r2SCAN+rVV10 gives Pm-3m SrTiO3(110) on Pnma Sb2S3(100) an interfacial work of separation of 0.554 J/m2, a shortest interfacial contact distance of 2.86 Å and an interface dipole potential step ΔV of 0.232 eV.
r2SCAN predicts that Ti₃VN₄ in Pm-3m has a square root of the per-axis mean-square displacement (MSD) of Ti at 298 K of 0.057 Å, a square root of the per-axis mean-square displacement (MSD) of V at 298 K of 0.057 Å and a square root of the per-axis mean-square displacement (MSD) of N at 298 K of 0.056 Å.